1. Zr4MoZn3 [Cmmm]: r2SCAN total magnetic moment per formula unit 0.00 μB
2. rhombohedral AlCu3P2 [R-3m]: r2SCAN+rVV10 total spin moment 0.00 μB per formula unit
3. BaBiO3 [Pm-3m]: r2SCAN total magnetic moment 0.00 μB per formula unit
4. monoclinic Au3BaLaZn [P2_1/m]: r2SCAN magnetic moment 0.00 μB/formula unit
5. monoclinic CuFeO2 [C2/m]: PBEsol total magnetic moment 0.00 μB per formula unit
6. Ba4In2N [I41/amd]: r2SCAN net moment per formula unit 0.78 μB
7. orthorhombic CuIrLi2 [Pmmm]: r2SCAN (remark: the magnetic order is undecided) magnetic moment 0.25 μB/formula unit
8. monoclinic CrHf2N4Nb [C2/m]: PBEsol (remark: another spin order may be lower) total spin moment 1.91 μB/formula unit
9. monoclinic FeGaPt3 [C2/c]: r2SCAN+rVV10 net magnetic moment 3.90 μB/formula unit
10. orthorhombic Br3ClMgNaRb [Pmc2_1]: r2SCAN total magnetic moment per formula unit 0.00 μB
11. DyGa2 [P6/mmm]: r2SCAN (remark: 4f moments left out) total magnetic moment per formula unit 0.00 μB
12. orthorhombic LiN3NpSr [Cmcm]: r2SCAN net moment 0.00 μB/formula unit
13. rhombohedral Co3O8Te [R-3m]: r2SCAN+U net moment per formula unit 1.00 μB
14. tetragonal AlCs2O5Ta [P4/nmm]: r2SCAN total magnetic moment 0.00 μB/formula unit
15. tetragonal CaCu2F8Sr [I-4]: r2SCAN+U total spin moment 0.00 μB/formula unit
16. cubic Hg3O12SrTi4 [Im-3]: r2SCAN total spin moment 0.00 μB/formula unit